nickel cobalt molybdenum oxide Ni₂CoMoO₆ (space group P1̄) by r2SCAN+U => mass per unit volume 5.99 g cm⁻³, energy above the convex hull of competing phases 57 meV/atom
Ag₂AlBS₄ (space group I4̄) by DFT-r2SCAN => mass per unit volume 4.25 g cm⁻³, energy above the convex hull of competing phases 28 meV/atom, cohesive energy per atom 4.03 eV atom⁻¹
calcium indium telluride CaIn₂Te₄ (space group P4/nbm) by r2SCAN+rVV10 => mass per unit volume 5.49 g cm⁻³, energy above the convex hull of competing phases 35 meV/atom, cohesive energy per atom 3.31 eV atom⁻¹
InBi (space group P2/m), 3 + 3 superlattice by DFT-PBEsol => mass per unit volume 9.232 g cm⁻³, mean nearest-neighbor separation 3.076 Å, unit cell dimension a 7.104 Å, cell parameter along the b axis 5.499 Å, cell parameter along the c axis 9.190 Å, lattice parameter β (conventional cell) 103.3 degrees
amorphous Ge42Sb23Te28Se7 by r2SCAN+rVV10 (remark: a learned potential made the glass) => mass density ρm 5.549 g cm⁻³, Young's modulus E 34.2 GPa, mean coordination 3.13, bond length averaged over all bonds 2.666 Å, formation energy 0.0653 eV atom⁻¹
BiSi₂Se₆ (space group P1̄) by r2SCAN+rVV10 => mass per unit volume 4.78 g cm⁻³, energy above the convex hull of competing phases 15 meV/atom, cohesive energy per atom 3.60 eV atom⁻¹
MgBeAl₂Si₂N₆ (space group Pc) by DFT-r2SCAN => mass per unit volume 3.21 g cm⁻³, energy above the convex hull of competing phases 45 meV/atom, cohesive energy per atom 5.65 eV atom⁻¹
Ag₃Rh(PO₄)₂ (space group C2/m) by DFT-r2SCAN => mass per unit volume 6.15 g cm⁻³
Zn-Ga compound Zn₇Ga₆ (space group R3̄m) by DFT-r2SCAN => mass per unit volume 6.85 g cm⁻³
Dy2UC3 (space group C2/m) by DFT-r2SCAN => mass per unit volume 10.38 g cm⁻³, energy above the convex hull of competing phases -12 meV/atom, total density of states (TDOS) at EF 0.06 per eV per atom
amorphous As30Ge30Te28Se12 by r2SCAN+rVV10 (remark: a learned potential made the glass) => dens. 5.06 g cm⁻³
Ba2SnS3F2 (space group Pnma) by DFT-r2SCAN => mass per unit volume 4.56 g cm⁻³, energy above the convex hull of competing phases -56 meV/atom, cohesive energy per atom 4.70 eV atom⁻¹
HgZn3TeS3 (space group Cm) by DFT-HSE06 => mass per unit volume 5.475 g cm⁻³, mean nearest-neighbor separation 2.408 Å, unit cell dimension a 15.02 Å, cell parameter along the b axis 4.043 Å, cell parameter along the c axis 7.004 Å, lattice parameter β (conventional cell) 117.7 degrees
amorphous Ta66Ge29Nb5 oxide by r2SCAN+rVV10 (remark: a learned potential made the glass) => mass density ρm 6.162 g cm⁻³, Young's modulus E 72.198 GPa, average cation CN 5.073, bond length averaged over all bonds 1.898 Å, formation energy -2.664 eV atom⁻¹
ScZr6N8 (space group Fm-3m) by DFT-r2SCAN => mass per unit volume 6.25 g cm⁻³, energy above the convex hull of competing phases 28 meV/atom, cohesive energy per atom 6.99 eV atom⁻¹, total density of states (TDOS) at EF 0.16 per eV per atom
Cu3NiSe4 (space group I-42m) by DFT-r2SCAN => mass per unit volume 5.89 g cm⁻³